DFT results

Compound	Space group	Case	Theory	Frequency below which heat is carried (50%) [cm-1]	Frequency below which heat is carried (90%) [cm-1]
potassium sodalite (K4Al3Si3O12Cl)	-	at T = 300 K	r²SCAN	50	384
L10 FeNi	-	at T = 600 K	r²SCAN	168	237
ZnGeN2	P21/c	at 600 K	r²SCAN	62	136
orthorhombic Sr2BN2Cl	Pnma	at T = 600 K	r²SCAN	52	135
triclinic Dy2Cu(SO4)2(TeO3)2	P-1	at T = 600 K	r²SCAN	46	327
orthorhombic lithium metagermanate (Li2GeO3)	Cmc2_1	at T = 600 K	r²SCAN	75	275
orthorhombic Ca7SnN6	Ibam	at T = 300 K	r²SCAN	63	210
orthorhombic Ni4Nb2O9	Pbcn	at T = 600 K	r²SCAN+U	66	158
MnP-type ZrTe	Pnma	at 300 K	r²SCAN	63	125
SrCaAl2Si2N6	P1	at 600 K	r²SCAN	71	422
hexagonal Ba3Sr3As4P2	P-62m	at T = 600 K	r²SCAN+rVV10	44	96
monoclinic In(TeO3)F	P2_1/c	at T = 300 K	r²SCAN+rVV10	40	123